{"formula": "Ga3La2Rh4Sc", "sg": "P-4m2", "xc": "r2SCAN", "perceptual lightness L*": 77, "a* (CIELAB colour)": -2, "b* value": 0.00, "chroma C*": 2}
{"formula": "Al2DyNi", "sg": "Cmcm", "xc": "r2SCAN", "Dy 5d orbital occupancy per atom": 2.2, "occupied Dy 5d band center relative to the Fermi level [eV]": -2.22, "Ni 3d orbital occupancy per atom": 8.9, "occupied Ni 3d band center relative to the Fermi level [eV]": -2.17, "Al 3p orbital occupancy per atom": 2.3, "occupied Al 3p band center relative to the Fermi level [eV]": -2.84}
{"formula": "MgAl2Se2S2", "sg": "R-3m", "case": "at 600 K", "xc": "r²SCAN+rVV10", "frequency at which the normalised accumulated lattice thermal conductivity reaches 50% [cm-1]": 74, "frequency at which the normalised accumulated lattice thermal conductivity reaches 90% [cm-1]": 127}
{"formula": "BaCuO6Se2", "sg": "P21/c", "xc": "r²SCAN and HSE06", "ε(0)": 8.4}
{"formula": "In3Ga2Sn3", "sg": "P-1", "xc": "r2SCAN", "unscreened Drude plasma energy [eV]": 6.71, "minimum principal-axis bare plasma energy ħω_p,min [eV]": 5.78, "lowest plasmon energy ħω_pl [eV]": 12.45, "localised surface plasmon Q factor (−ε1/ε2) for 633 nm light": 1.2, "absorptance averaged over the solar spectrum in the opaque limit [%]": 18, "VLT (10 nm film) [%]": 11}
{"formula": "HfOS", "sg": "P213", "case": "Hf self-interstitial", "xc": "HSE06", "E(4+/3+) - E_VBM [eV]": 1.13, "E_CBM - E(4+/3+) [eV]": 2.88, "E(3+/2+) - E_VBM [eV]": 2.03, "E_CBM - E(3+/2+) [eV]": 1.99, "E(2+/+) - E_VBM [eV]": 2.97, "E_CBM - E(2+/+) [eV]": 1.05}
{"formula": "Cd4S5Zn", "sg": "R3m", "case": "temp. 300 K", "xc": "r2SCAN", "lattice thermal conductivity κL [W m⁻¹ K⁻¹]": 7.3, "kL (no isotope scattering) [W m⁻¹ K⁻¹]": 7.5, "lattice thermal conductivity κL for 100 nm grains [W m⁻¹ K⁻¹]": 3.7, "phonon thermal diffusivity [mm²/s]": 4.6, "volumetric heat capacity at constant volume [MJ/(m³ K)]": 1.58, "anharmonic phonon line width in % of frequency (heat-capacity-weighted average)": 1.6}
{"formula": "La12Sn5S28", "sg": "P1", "case": "119Sn Mössbauer spectrum", "xc": "r²SCAN+rVV10", "average Mössbauer isomer shift (IS) referenced to CaSnO3 or SnO2 [mm/s]": 1.28}
{"formula": "In2OSc6", "sg": "Fm-3m", "xc": "r2SCAN", "mean Sc Bader volume [Å³]": 14.4, "mean In Bader volume [Å³]": 39.3, "mean O Bader volume [Å³]": 12.8}
{"formula": "cubic YH2 (110)/rhombohedral LaSb5O12 (10-14)", "xc": "r²SCAN+rVV10", "shortest interatomic distance across the interface [Å]": 1.98}
{"formula": "BaPdZn", "sg": "P-6m2", "xc": "r2SCAN", "formation energy [eV per atom]": -0.54}
{"formula": "LiInSiO4", "sg": "Pnma", "xc": "r2SCAN", "In quadrupolar coupling constant CQ (absolute value) [MHz]": 143, "position of the highest-frequency peak in the indium NQR spectrum [MHz]": 23.2, "zz component of the Si electric-field-gradient tensor in its principal axis system [×10²¹ V/m²]": -2.45, "EFG asymmetry parameter η at the Si site": 0.76}